Simulation summary

With MACE-MPA-0+D3(BJ) (machine-learned potential), we obtain for the cesium barium lead iodide Cs2BaPbI6 (P4/mmm, #123) a cell volume V (Z = 1) of 550.2 Å³ and a volume per atom of 55.02 Å³.
Calculations on SnO2 (P42/nmc) with PET-OMat-S+D3(BJ) (machine-learned potential) yield a conventional cell volume (Z = 2) of 69.94 Å³ and a volume per atom of 11.66 Å³.
With r2SCAN meta-GGA, we obtain for Cr6SnP (Pm-3) a unit cell volume of 98.71 Å³, a number of formula units Z of 1 and a volume per atom of 12.34 Å³.
With HSE06 hybrid DFT, we obtain for the cesium silver gold oxide Cs6AgAuO2 (P-6m2, #187) a unit cell volume (Z = 1) of 423.1 Å³ and a volume per atom of 42.31 Å³.
Calculations on SnSi2O6 (C222, #21) with PET-OMat-S (machine-learned potential) yield a volume of the conventional unit cell of 297.1 Å³ and a number of formula units Z of 2.
With r2SCAN meta-GGA, we obtain for the scandium tungsten oxide Sc2WO6 (P4_2/mnm, #136) a volume of the conventional unit cell of 211.0 Å³ and a number of atoms in the cell of 18.
Calculations on intermetallic PtAgCu2 (I4/mmm, #139) with r²SCAN+D3(BJ) yield a unit-cell volume (8 atoms) of 108.3 Å³.
Calculations on C2H6Cl5SeTa (Cmc2_1, #36) with r²SCAN+D3(BJ) yield a volume of the unit cell of 1032 Å³, a number of atoms in the cell of 60 and a volume per atom of 17.20 Å³.